DFT results

## trigonal PtCs2C6N6 (#162)
DFT (PBEsol) results
remark: doubtful
mean electron effective mass: 4.93 m_e

## trigonal Ba3Ge6O12N2 (#147)
DFT (r2SCAN) results
mean electron effective mass: 0.42 m_e

## orthorhombic ReCa2NaN4 (#31)
DFT (r2SCAN) results
mean electron effective mass: 2.40 m_e

## delafossite copper indium oxide, [0001]–[11-20] shear strain: +1.12%
vdW-DF-cx results
mean electron effective mass: 0.49 m_e

## monoclinic barium superoxide (#5)
DFT (r2SCAN) results
mean electron effective mass: 20.00 m_e

## inverse trirutile WCr2O6 (#136)
r2SCAN+U results
mean electron effective mass: 1.20 m_e

## monoclinic UCs2O2Se2 (#12)
r2SCAN+rVV10 results
mean electron effective mass: 9.20 m_e

## cubic NpFr2I6 (#225)
r2SCAN+rVV10 results
mean electron effective mass: 5.70 m_e

## monoclinic SnPb3Te4 (#12), (001) biaxial strain, ε = +1%
MS2 results
mean electron effective mass: 0.13 m_e

## monoclinic NiSr3TlO6 (#15)
r2SCAN+U results
mean electron effective mass: 4.20 m_e

## jeremejevite Al6B5O15F3
DFT (r2SCAN) results
mean electron effective mass: 0.63 m_e

## rhombohedral SbLaO3 (#160)
HISS results
mean electron effective mass: 0.70 m_e